Computed values

- germanium(II) bromide (P-3m1, no. 164): r²SCAN unit-cell volume (3 atoms) 92.37 Å³
- MgPd2Zn (P4/mmm, no. 123): SevenNet-0 (machine-learned potential) (remark: doubtful: it relaxed to a cell whose proportions differ from the given one's by over 8%) unit-cell volume 61.43 Å³, number of formula units Z 1
- indium trifluoride (R-3c, no. 167): MACE-MPA-0 (machine-learned potential) unit-cell volume (hexagonal axes, Z = 6) 390.8 Å³, volume per atom 16.28 Å³
- CdSc2S4 (P-42m, no. 111): GGA-PBEsol unit-cell volume 178.1 Å³, number of atoms in the cell 7
- cubic strontium zirconium trioxide: GGA-PBEsol unit-cell volume (5 atoms) 70.44 Å³, volume per atom 14.09 Å³
- Sr6Si2N (Fm-3m, no. 225): r²SCAN unit-cell volume 1098 Å³, number of formula units Z 4
- SbFeO3 (R3c): GGA-PBEsol unit-cell volume (hexagonal axes) 370.3 Å³, number of formula units Z 6, volume per atom 12.34 Å³
- Hf2CN (R-3m, no. 166): SevenNet-l3i5 (machine-learned potential) unit-cell volume (hexagonal axes, 24 atoms) 291.3 Å³
- CaHe2HfF6 (Fm-3m, no. 225): PET-MAD-S 1.6 (machine-learned potential) unit-cell volume 626.2 Å³, number of atoms in the cell 40
- Ti3V2Ge3 (P63/mcm, no. 193): r²SCAN unit-cell volume (Z = 2) 242.2 Å³
- NaFe2O2N (P21, no. 4): r²SCAN unit-cell volume (Z = 2) 152.5 Å³
- LiAcO(TeO3) (P21/m, no. 11): r²SCAN unit-cell volume 216.7 Å³, number of atoms in the cell 14